DFT results

compound & space group & functional & remark & result \\
\hline
Ba2InSbSe5 & #36 & r2SCAN+rVV10 & - & unit cell volume (Z = 4) 1077 Å³ \\
LaPtZnAl2 & #129 & DFT-r2SCAN & - & volume of the conventional unit cell (10 atoms) 198.9 Å³ \\
2H-WSe2 & P63/mmc & DFT (LDA) & - & volume of the unit cell (Z = 2) 116.7 Å³; volume per atom 19.46 Å³ \\
Cs4SnF6 & Cm & r2SCAN+rVV10 & - & unit cell volume 546.9 Å³; number of formula units Z 2; volume per atom 24.86 Å³ \\
Li3Si2 & #127 & DFT-PBEsol & - & volume of the conventional unit cell (10 atoms) 152.7 Å³ \\
CaRh2Ga5 & #71 & DFT-r2SCAN & - & conventional cell volume 282.6 Å³; number of atoms in the cell 16 \\
Sc2PtO2 & I4/mmm & DFT-PBEsol & - & unit-cell volume 140.0 Å³; number of atoms in the cell 10 \\
TiTaIr2 & #6 & DFT-r2SCAN & - & conventional cell volume (4 atoms) 62.82 Å³ \\
Zr2ON2 & #1 & DFT-r2SCAN & - & volume of the conventional unit cell 363.9 Å³; number of formula units Z 6 \\
ZnS & R3m & DFT-PBEsol & - & conventional cell volume (hexagonal axes) 461.2 Å³; number of atoms in the cell 24 \\
Al4PN2As & #38 & DFT-PBE & - & conventional cell volume 249.1 Å³; number of formula units Z 2; volume per atom 15.57 Å³ \\
Na2AgCuSe2 & P-6m2 & DFT-r2SCAN & - & unit cell volume 128.0 Å³; number of atoms in the cell 6; volume per atom 21.34 Å³ \\
YScN2 & C2/m & DFT-PBE & - & conventional cell volume 210.9 Å³; number of atoms in the cell 16; volume per atom 13.18 Å³ \\
Cd4HgS4Te & Cm & DFT-r2SCAN & - & cell volume 543.8 Å³; number of formula units Z 2 \\
W2NbVO8 & #35 & MACE-MPA-0 (machine-learned potential) & doubtful: it relaxed to a cell whose proportions differ from the given one's by over 8% & cell volume (24 atoms) 287.0 Å³; volume per atom 11.96 Å³ \\
A-type Pr2O3 & P-3m1 & DFT-r2SCAN & - & volume of the conventional unit cell (5 atoms) 79.60 Å³ \\
BaIn2Al2 & Imm2 & DFT-PBEsol & - & unit cell volume 258.4 Å³; number of atoms in the cell 10; volume per atom 25.84 Å³ \\
LaNi3B2 & #191 & MACE-MPA-0 (machine-learned potential) & - & cell volume V (Z = 1) 72.26 Å³ \\
WCo3Si4 & #146 & PET-OMat-S (machine-learned potential) & - & unit cell volume (hexagonal axes) 292.8 Å³; number of formula units Z 3 \\
Sc3WRu4 & #123 & DFT-r2SCAN & - & conventional cell volume 127.4 Å³; number of formula units Z 1 \\
HgTaO3 & #221 & vdW-DF & - & unit-cell volume 66.91 Å³; number of atoms in the cell 5 \\
Fe2Co3Si & #65 & DFT-r2SCAN & - & unit cell volume 133.9 Å³; number of formula units Z 2 \\
KAgO2 & #63 & DFT-PBEsol & - & unit cell volume 299.9 Å³; number of formula units Z 4; volume per atom 18.74 Å³ \\
TlLaHf2S6 & #26 & DFT-r2SCAN & - & volume of the conventional unit cell 470.2 Å³; number of atoms in the cell 20 \\
hexagonal Na3Sb & #194 & r2SCAN+rVV10 & - & volume of the unit cell 229.0 Å³; number of formula units Z 2; volume per atom 28.62 Å³ \\
Re2SSeTe2 & #156 & rev-vdW-DF2 & - & cell volume V (6 atoms) 130.8 Å³ \\
Ni12AlP3 & #123 & HISS & - & cell volume (Z = 1) 163.4 Å³ \\
Tl2SBr2Cl4 & #139 & DFT (LDA) & - & cell volume 436.1 Å³; number of atoms in the cell 18 \\
PbCdTe2 & #187 & rev-vdW-DF2 & - & unit-cell volume (8 atoms) 331.9 Å³; volume per atom 41.49 Å³ \\
CsRb4GeAs3 & Pnma & DFT-HSE06 & - & conventional cell volume 1384 Å³; number of formula units Z 4; volume per atom 38.44 Å³ \\
HfTiSe4 & C2/m & rVV10 & - & unit cell volume 290.1 Å³; number of formula units Z 2; volume per atom 24.18 Å³ \\
Cs2SiH2Br4 & #136 & r2SCAN+rVV10 & - & volume of the conventional unit cell 567.9 Å³; number of atoms in the cell 18 \\